Computed values

AgCuIn2 (space group I4/mmm) | DFT-PBEsol | unit cell volume (Z = 2): 146.4 Å³ | volume per atom: 18.31 Å³
CsTiO6Br (space group P312) | DFT-PBEsol | unit cell volume (Z = 1): 146.7 Å³
Zr6Co16Ge7 (space group Fm-3m) | DFT-PBE | unit cell volume (Z = 4): 1549 Å³ | volume per atom: 13.35 Å³
CuCdZn2O4 (space group P3m1) | PET-OMat-S (machine-learned potential) | unit cell volume (8 atoms): 106.3 Å³
La3IrC4 (space group C2/m) | DFT (r2SCAN) | unit cell volume: 288.8 Å³ | number of formula units Z: 2 | volume per atom: 18.05 Å³
CrSi (space group P213) | DFT (r2SCAN) | unit cell volume: 94.62 Å³ | number of atoms in the cell: 8
MoAsF (space group P-6m2) | PBE+D3(BJ) | unit cell volume (Z = 2): 92.46 Å³
CaBePH (space group P3m1) | r2SCAN+rVV10 | unit cell volume: 53.68 Å³ | number of atoms in the cell: 4
Cu2ZnSnSe3S (space group Cm) | DFT-PBEsol | unit cell volume (Z = 2): 348.6 Å³ | volume per atom: 21.79 Å³
gamma-silicon nitride (space group Fd-3m) | MACE-MPA-0 (machine-learned potential) | unit cell volume: 476.9 Å³ | number of atoms in the cell: 56
Ni2PtPd (space group P4/mmm) | DFT-PBEsol | unit cell volume (4 atoms): 50.87 Å³
CaNbO3 (space group R3c) | MACE-MPA-0 (machine-learned potential) | unit cell volume (hexagonal axes, Z = 6): 384.6 Å³
AgAuO2 (space group Cmcm) | DFT (r2SCAN) (remark: doubtful: it relaxed to a cell whose proportions differ from the given one's by over 8%) | unit cell volume (16 atoms): 240.2 Å³
Ta6W (space group C2/m) | DFT (r2SCAN) | unit cell volume (Z = 2): 248.7 Å³
MnNi4Ge (space group C2/m) | DFT (r2SCAN) | unit cell volume (12 atoms): 136.5 Å³
RbLiCaTe2 (space group I-4m2) | SCAN | unit cell volume (10 atoms): 370.5 Å³ | volume per atom: 37.05 Å³
Cs2GaF5 (space group P4/mmm) | r2SCAN+rVV10 | unit cell volume: 167.4 Å³ | number of atoms in the cell: 8
Cd5Hg2SeTe6 (space group Imm2) | DFT-PBE | unit cell volume: 991.0 Å³ | number of formula units Z: 2
CoSi2O5 (space group Cccm) | r2SCAN+U | unit cell volume (32 atoms): 467.8 Å³
BaCu2O2Br (space group I4/m) | r2SCAN+rVV10 | unit cell volume: 495.1 Å³ | number of formula units Z: 4
ZnAlMoO4 (space group Cmcm) | r2SCAN+U | unit cell volume (Z = 4): 315.3 Å³
Ag2CdSe4 (space group I4_1/a) | HSE12 | unit cell volume (Z = 4): 645.8 Å³
BiVC2 (space group R3m) | PET-OMat-S+D3(BJ) (machine-learned potential) | unit cell volume (hexagonal axes): 194.5 Å³ | number of atoms in the cell: 12 | volume per atom: 16.21 Å³
Sc4N3F3 (space group C2) | DFT (LDA) | unit cell volume (Z = 2): 244.3 Å³